Calculated properties

- WO(P2O7) [C2/m], Sb on W's site: r2SCAN+rVV10 with HSE06 band edges zero-phonon line (ZPL) for hole capture at q = -1 2.40 eV, dFC (hole capture, initial charge state -1) 1.17 eV, mean energy of the phonons coupled to hole capture by a centre of charge -1 71 meV, Huang–Rhys factor S (lower bound, hole capture, q = -1) 16.5, classical barrier for nonradiative hole capture in charge state -1 0.33 eV, Eem (radiative h⁺ capture, initial charge -1) 1.23 eV
- SrMg2F6 [P-31m, #162]: DFT-r2SCAN lowest Γ-point phonon frequency excluding acoustic modes (imaginary reported as negative) 106.7 cm^-1, mean high-frequency relative permittivity 1.956, direction-averaged n(0) 1.399, birefringence (ne − no) 0.000
- Rb7EuFe6O2(PO4)8 [P-1, #2]: r2SCAN+U μ0M 0.22 T
- C24H23NO5S [P1, #1]: r2SCAN+rVV10 formation energy -0.20 eV atom⁻¹
- Pt(111) in contact with ScN(001): r2SCAN+rVV10 with HSE06 band edges Ec − EF at the interface 0.17 eV
- SrYPb4 [I-4m2, #119]: PET-OMat-S (machine-learned potential) (remark: without LO-TO splitting) highest phonon wavenumber at q = 0 (without LO–TO splitting) 116 cm^-1
- Fr2Cs3NaH6 [Cm, #8]: DFT-PBEsol formation energy -0.13 eV atom⁻¹
- Pd0.5Pt0.5Te2 [P-3m1, #164], randomly substituted solid solution: r2SCAN+rVV10 V/N 24.8 Å3/atom
- Sr4TlSb3O [I4/mcm, #140]: r2SCAN+rVV10 Fermi-level density of states 0.16 per eV per atom
- SrMg2N2 [P-3m1], interstitial N: r2SCAN with HSE06 band edges number of unpaired electrons in the +2 charge state 1, number of unpaired electrons in the 0 charge state 1, number of unpaired electrons in the -1 charge state 0.00
- BaSrMo2O8 [I-4m2, #119]: DFT-r2SCAN modulus of rigidity 17.1 GPa, modulus of elasticity 46.7 GPa, Poisson's ratio 0.37, density 4.19 g cm⁻³, K 59.3 GPa, A^U 11
- CsYS2 [R-3m, #166]: DFT-r2SCAN V/N 29.2 Å3/atom
- Ce3FeAlS7 [P63, #173]: DFT-HSE06 calculated Eg 2.55 eV
- Ga4C3 [R-3m], +1.6% biaxial strain in the (0001) plane: DFT-PBEsol (remark: without LO-TO splitting) highest phonon wavenumber at q = 0 (without LO–TO splitting) 677 cm^-1
- CsSc5S8 [C2/m, #12]: DFT-r2SCAN V/N 23.1 Å3/atom
- MnAl2(010) surface [Fddd, #70], 9.8 Å thick film: DFT-r2SCAN (remark: doubtful) specific surface energy 1.56 J/m2